| compound | symmetry | functional | result |
|---|---|---|---|
| monoclinic Ba2AgAuO4 | No. 12 | rev-vdW-DF2 | cell volume V 296.8 Å³; number of atoms in the cell 16 |
| hexagonal Ca3IrIn3Ge2 | No. 189 | PBEsol | cell volume V (9 atoms) 200.0 Å³ |
| rutile SnO2 | No. 136 | MS2 | cell volume V 72.75 Å³; number of atoms in the cell 6 |
| CaAg2SnTe4 | I-42m | r2SCAN | cell volume V (Z = 2) 575.5 Å³ |
| Ba3Pt3Zn | Cmcm | r2SCAN | cell volume V (28 atoms) 761.3 Å³; volume per atom 27.19 Å³ |
| orthorhombic TaNb2Au6Al3 | No. 65 | PET-OMAD-S (machine-learned potential) | cell volume V (Z = 2) 392.0 Å³ |
| triclinic HgB2S4 | No. 2 | r2SCAN+rVV10 | cell volume V 151.7 Å³; number of formula units Z 1; volume per atom 21.67 Å³ |
| orthorhombic La2ScSi2 | No. 71 | PET-OMAD-S (machine-learned potential) | cell volume V (Z = 2) 247.9 Å³; volume per atom 24.79 Å³ |
| Pd3Zn | R-3m | PBEsol | cell volume V (hexagonal axes) 170.6 Å³; number of atoms in the cell 12 |
| orthorhombic SiC | No. 36 | r2SCAN | cell volume V (40 atoms) 426.4 Å³ |
| trigonal ordered In0.5Ga0.5N | No. 156 | PET-OMAD-S+D3(BJ) (machine-learned potential) | cell volume V (4 atoms) 52.74 Å³ |
| tetragonal LiCuF4 | No. 140 | r2SCAN+rVV10 | cell volume V 245.0 Å³; number of formula units Z 4; volume per atom 10.21 Å³ |
| Sc2InN3 | I4/mmm | PET-OMat-S+D3(BJ) (machine-learned potential) | cell volume V (12 atoms) 140.9 Å³ |
| orthorhombic CaIrB2 | No. 62 | PBEsol | cell volume V 194.7 Å³; number of atoms in the cell 16 |
| monoclinic SnReSe4 | No. 10 | rev-vdW-DF2 | cell volume V (Z = 1) 139.4 Å³ |
| hexagonal Ge3Si3N8 | No. 174 | optB88-vdW | cell volume V 162.6 Å³; number of formula units Z 1; volume per atom 11.62 Å³ |